Formula; Symmetry; Theory; Colour CIELAB (L*); Colour CIELAB (a*); Colour CIELAB (b*); Colour CIELAB (C*)
CaPd2Al9; I41/amd; r2SCAN meta-GGA; 86; 1; 1; 2